DFT results

cubic yttrium oxide [Ia-3, no. 206], vacant yttrium site neighboring a germanium dopant on an yttrium site | DFT-r2SCAN (remark: the host may rearrange around Ge_Y–v_Y(+1)) | binding energy E_b ((Ge_Y-Va_Y)• from Ge_Y• + Va_Y×, positive = bound) 1.17 eV
Ti5Al2 [C2/m, no. 12] | DFT-r2SCAN | single-crystal elastic constant C44 103 GPa | single-crystal elastic constant C55 58.4 GPa | single-crystal elastic constant C66 102 GPa | single-crystal elastic constant C15 -17.0 GPa | single-crystal elastic constant C25 -2.2 GPa | single-crystal elastic constant C35 22.5 GPa
Zr4Co4Ge7 [I4/mmm, no. 139] | DFT-r2SCAN | net magnetic moment μ 0.00 μB/atom
MgHfIr2 [P4/mmm, no. 123] | DFT-r2SCAN | calculated band gap including spin-orbit coupling 0.00 eV
BaMg9Al3 [C2/m] | DFT-r2SCAN | barium 5p occupation number per atom 6.0 | occupied Ba 5p band center relative to the Fermi level -13.63 eV | aluminum 3p occupation number per atom 3.4 | occupied Al 3p band center relative to the Fermi level -2.58 eV
Ca2VF8 [C2/m, no. 12] | r²SCAN+U | net magnetic moment μ 0.09 μB/atom
La2PtGa7 [P-4m2, no. 115] | DFT-r2SCAN | ε_2^inter(3 eV) 15 | ε_2^inter(5 eV) 8.5
amorphous Zn77In13W10 oxide | r²SCAN+rVV10 (remark: a learned potential made the glass) | volumetric mass density 6.215 g cm⁻³ | Young's modulus 93.400 GPa | mean cation coordination number 4.519 | mean bond length ⟨d⟩ 1.999 Å | formation energy E_f -1.715 eV atom⁻¹
ScZrMn4 [F-43m, no. 216] | DFT-r2SCAN | average QTAIM atomic volume of Sc 11.6 Å³ | average QTAIM atomic volume of Zr 16.7 Å³ | average QTAIM atomic volume of Mn 17.6 Å³
CsRb2TcCl8 [P2/m] | r²SCAN+rVV10 shifted to the HSE06 gap | static refractive index n(0) 2.20 | optical permittivity ε_opt 4.85 | Δn (long-wavelength limit) 1.021 | Δn at 589 nm 0.482 | threshold energy for direct absorption of 1 per micrometer 1.81 eV | calculated absorption edge offset above E_g 0.00 eV
K2SbO2(PO4) [Pnma] | DFT-r2SCAN | single-crystal elastic constant C44 0.7 GPa | single-crystal elastic constant C55 14.3 GPa | single-crystal elastic constant C66 29.6 GPa
LiZn2ScO4 [I-42m, no. 121] | MACE-MPA-0 (machine-learned potential) | C44 54.36 GPa | Poisson's ratio ν_H in the Hill approximation 0.328